First-principles data

formula & symmetry & method & remark & result \\
\hline
hexagonal SrCaTe$_{2}$ & P6$_{3}$/mmc, hexagonal & r2SCAN+rVV10 & - & electron density of states mass 1.0 m_e; effective density of conduction states at 300 K 2.7e+19 per cm³; distance to the next conduction band 0.60 eV; hole mass 0.45 m_e; hole density of states mass 1.1 m_e; effective density of valence states at 300 K 2.8e+19 per cm³ \\
CaFe2O4-type BaDy$_{2}$O$_{4}$ & - & r2SCAN & - & electronic permittivity 4.05; ionic permittivity 14.2; refractive index 2.01; birefringence 0.032; reflectance below the gap 0.113; electronic polarisability 13.1 Å³ per formula unit \\
Hf2Pt2In & P4/mbm & r2SCAN & - & quadrupole coupling size (In) 139 MHz; highest NQR line (In) 23.2 MHz \\
orthorhombic Mg$_{2}$SiO$_{4}$ & Cmc2$_{1}$, orthorhombic & r2SCAN & - & electron Frohlich coupling 2.05; electron polaron binding 183 meV; electron polaron mass 0.58 m_e; mean longitudinal polar phonon 87 meV \\
rhombohedral BaZn$_{2}$Si & R$\bar{3}$m, rhombohedral & MACE-MPA-0 (machine-learned potential) & - & formation energy -0.15 eV/atom \\
bcc Mo(111)/orthorhombic Sb$_{2}$Se$_{3}$(100) & - & r2SCAN+rVV10 & this method failed a lab check: work of separation & work of separation 2.72 J/m² \\
Na2AlCrF8 & Cmmm & r2SCAN+U & - & energy above hull 49 meV/atom; density 3.18 g/cm³ \\
rhombohedral Rh$_{3}$TlSnS$_{2}$ & R$\bar{3}$m, rhombohedral & r2SCAN & - & mean electron effective mass 0.94 m_e \\